DFT results

With r2SCAN+SOC, we obtain for CsV(SO4)2 [P-3] a spin magnetisation of 0.13 T.

Calculations on orthorhombic CaYNiS₃ [Cmcm] with r2SCAN+SOC yield a spin magnetisation of 0.10 T.